Crystal, Symmetry, System, Theory, Remark, Result
Sn4Pt2Y3, C2/m, -, DFT (r2SCAN), -, "electrons per atom (filled shells, Sn 5p) 2.9; band centre from the Fermi level (filled shells, Sn 5p) -3.01 eV"
Mn2FeCo2IrAl2, P-4m2, -, DFT (r2SCAN), -, nearest neighbours (Mn–Co) 2.50 Å; nearest neighbours (Mn–Fe) 2.50 Å; nearest neighbours (Co–Al) 2.53 Å; nearest neighbours (Ir–Al) 2.53 Å
Al4Ir5Ta, P4/mmm, -, DFT (r2SCAN), -, permittivity at 633 nm (ε1) 2.0; permittivity at 633 nm (ε2) 19
SrCu2GeS3Se, P1, -, DFT (r2SCAN), -, bulk modulus 44 GPa
La2N2S, C2/c, -, DFT (r2SCAN), without LO-TO splitting, top optical phonon 1060 cm⁻¹
diopside-type MgCaGe2O6, -, "nitrogen atom occupying an oxygen lattice site, Wyckoff site 8f, x = 0.14, y = 0.03, z = 0.01", r²SCAN with HSE06 band edges, -, emission width at 300 K (electron capture at charge 0) 0.74 eV
Fe2BaSe4, I4/m, -, DFT (r2SCAN), -, net moment 0.00 μB per atom
OsSbTe, P21/c, electron transport, HSE06 with spin–orbit coupling, -, Seebeck coefficient at 600 K (doping 1e+18 per cm³) -670 μV/K; Seebeck coefficient at 600 K (doping 1e+19 per cm³) -473 μV/K; Seebeck coefficient at 600 K (doping 1e+20 per cm³) -284 μV/K; Seebeck coefficient at 600 K (doping 1e+21 per cm³) -143 μV/K
Ba3TiAs4, Pnma, -, r²SCAN+rVV10, -, energy of formation -1.25 eV per atom
Ti3Se2S4, P3m1, -, hybrid DFT (HSE06), -, theoretical band gap 0.00 eV
Ga2AuSrGe, Imm2, -, DFT (r2SCAN), -, absorption of a small sphere in water (400 to 700 nm) 18 μm²/μm³; absorption of a small sphere in water (700 to 1350 nm) 4.6 μm²/μm³
Ba6N3I2Cl, P-3m1, -, hybrid DFT (HSE06), -, theoretical least direct gap 1.91 eV; theoretical band gap with spin-orbit coupling 1.90 eV; theoretical least direct gap with spin-orbit coupling 1.90 eV
Mn2La2O5, Pbam, +3% shear deformation between [001] and [010], SevenNet-0 (machine-learned potential), -, energy relative to the unstrained cell 1.409 meV/atom; shear stress 1.002 GPa
Zn3Cu2Ba2, C2/m, -, DFT (r2SCAN), -, volume 22.7 Å³ per atom
Sr2ZnGeS5, Pbca, -, DFT (r2SCAN), -, density 3.71 g/cm³; energy above competing phases 22 meV/atom; cohesive energy 4.10 eV/atom
AlEu2H7, C2/c, -, DFT (r2SCAN), -, effective density of valence states at 300 K 7.7e+20 per cm³; distance to the next valence band of its spin 0.00 eV; distance to the valence top of the other spin 2.72 eV